Cd2HgS3 in Imm2, No. 44 by HSE12 (remark: doubtful: the k-mesh, or the interpolation on it, may be too coarse) -> reflectance at 589 nm 22.09 %, refractive index at 589 nm 2.739
WPb3S4Se4 in R3m, on the lattice of WSn3S4Se4 by DFT (PBEsol) -> reflectance at 589 nm 39.12 %, refractive index at 589 nm 2.249, absorption index k at 589 nm 2.055, refractive index at 193 nm 1.451, absorption index k at 193 nm 2.236